Calculated properties

Si3C in Pmn21, -1.5% biaxial strain in the (100) plane | GGA-PBEsol | longest Si bond length in the first coordination shell: 1.956 Å | perpendicular strain ε_⊥ along the (100) normal: 1.156 %
C49 ZrSi2, -3% uniaxial strain along [100] | r²SCAN | longest Si bond length in the first coordination shell: 2.957 Å | avg. transverse strain ε_T: 0.854 %